Computed values

ZnAl₂Te₂Se₂ in C2; r2SCAN+rVV10; hole effective mass along a 0.23 m₀; effective hole mass parallel to b 2.3 m₀; out-of-plane hole effective mass (⊥ ab) 19 m₀